{"compound": "Rb2Ca(SeO3)2", "space_group": "R-3m", "method": "r2SCAN+rVV10", "energy offset between the first and second valence bands [eV]": 0.58}
{"compound": "Er2OS2", "space_group": "P21/c", "method": "DFT-r2SCAN", "energy offset between the first and second valence bands [eV]": 0.10}
{"compound": "Y2GeO4(CO3)", "space_group": "P-1", "method": "DFT-r2SCAN", "energy offset between the first and second valence bands [eV]": 0.19}
{"compound": "Ca(HF2)F", "space_group": "Cmce", "method": "DFT-r2SCAN", "energy offset between the first and second valence bands [eV]": 0.00}
{"compound": "ZnC4N2S4O8F12", "space_group": "P21/c", "method": "r2SCAN+rVV10", "energy offset between the first and second valence bands [eV]": 0.00}
{"compound": "CsFeAlH6", "space_group": "P312", "method": "DFT-r2SCAN", "energy offset between the first and second valence bands [eV]": 0.15}
{"compound": "Ca3P2", "space_group": "C2/m", "method": "r2SCAN+rVV10", "energy offset between the first and second valence bands [eV]": 0.08}
{"compound": "C4H14Cl2N2", "space_group": "P21/c", "method": "r2SCAN+rVV10", "energy offset between the first and second valence bands [eV]": 0.05}
{"compound": "AgCN", "space_group": "R3m", "method": "r2SCAN+rVV10", "energy offset between the first and second valence bands [eV]": 2.00}
{"compound": "NaTmGeO4", "space_group": "Pnma", "method": "DFT-r2SCAN", "energy offset between the first and second valence bands [eV]": 0.00}
{"compound": "HoErGeBr2", "space_group": "P3m1", "method": "r2SCAN+rVV10", "energy offset between the first and second valence bands [eV]": 0.00}
{"compound": "LaYGeCl2", "space_group": "P3m1", "method": "r2SCAN+rVV10", "energy offset between the first and second valence bands [eV]": 0.00}
{"compound": "Cu2CdGeTeSe3", "space_group": "Cm", "method": "r2SCAN+rVV10", "energy offset between the first and second valence bands [eV]": 0.02}
{"compound": "Na2Ga2SeS2", "space_group": "C2/m", "method": "DFT-r2SCAN", "energy offset between the first and second valence bands [eV]": 0.91}
{"compound": "Ba4SnS5", "space_group": "I4", "method": "r2SCAN+rVV10", "energy offset between the first and second valence bands [eV]": 0.86}
{"compound": "Bi14CrO24", "space_group": "P1", "method": "DFT-r2SCAN", "energy offset between the first and second valence bands [eV]": 0.00}
{"compound": "C12H10O2S2", "space_group": "P21/c", "method": "r2SCAN+rVV10", "energy offset between the first and second valence bands [eV]": 0.00}
{"compound": "CsTlHgBr6", "space_group": "P312", "method": "r2SCAN+rVV10", "energy offset between the first and second valence bands [eV]": 0.00}
{"compound": "Li2PaF7", "space_group": "C2/c", "method": "DFT-r2SCAN", "energy offset between the first and second valence bands [eV]": 0.00}
{"compound": "Cu3TaTeSe2S", "space_group": "Cm", "method": "DFT-r2SCAN", "energy offset between the first and second valence bands [eV]": 0.01}
{"compound": "RuCd2H6", "space_group": "Fm-3m", "method": "DFT-r2SCAN", "energy offset between the first and second valence bands [eV]": 0.00}
{"compound": "FrSrSb", "space_group": "P4/nmm", "method": "r2SCAN+rVV10", "energy offset between the first and second valence bands [eV]": 0.00}
{"compound": "Ce2Te7O17Cl2", "space_group": "P2/c", "method": "DFT-r2SCAN", "energy offset between the first and second valence bands [eV]": 0.00}
{"compound": "C22H20N6NiS4", "space_group": "P-1", "method": "r2SCAN+rVV10", "energy offset between the first and second valence bands [eV]": 0.86}
{"compound": "Cs3HoSc2Te6", "space_group": "C2/m", "method": "r2SCAN+rVV10", "energy offset between the first and second valence bands [eV]": 0.00}
{"compound": "Na3Ac2(BO3)3", "space_group": "Amm2", "method": "DFT-r2SCAN", "energy offset between the first and second valence bands [eV]": 0.05}
{"compound": "CsB3O5", "space_group": "P212121", "method": "DFT-r2SCAN", "energy offset between the first and second valence bands [eV]": 0.00}
{"compound": "RbAgCu2Cl4", "space_group": "I222", "method": "r2SCAN+rVV10", "energy offset between the first and second valence bands [eV]": 0.74}
{"compound": "Sr3H5F", "space_group": "Cmcm", "method": "DFT-r2SCAN", "energy offset between the first and second valence bands [eV]": 1.01}
{"compound": "BaSe2", "space_group": "I41/amd", "method": "r2SCAN+rVV10", "energy offset between the first and second valence bands [eV]": 0.29}
{"compound": "MgScAlS4", "space_group": "Imma", "method": "DFT-r2SCAN", "energy offset between the first and second valence bands [eV]": 0.00}
{"compound": "CuTaO3", "space_group": "C2/m", "method": "DFT-r2SCAN", "energy offset between the first and second valence bands [eV]": 0.00}